First-principles data

LiBr (11-24) (space group P6$_3$/mmc); DFT-r2SCAN; surface ionization potential (IP): 6.8 eV
Zr(AsO4)F (space group C2/m), (001) surface, ending in O over As, from the bulk band edges; DFT-HSE06; surface ionization potential (IP): 11.4 eV
Pb$_4$SnS$_3$Se$_2$ (010) (space group Imm2), 11.9-Å-thick slab; DFT-PBEsol; surface ionization potential (IP): 4.3 eV
Sr3Co(CN)3 (space group P63/m), (0001) surface, ending in Sr3Co(CN)3 over Sr3Co(CN)3, from the bulk band edges; DFT-r2SCAN; surface ionization potential (IP): 2.7 eV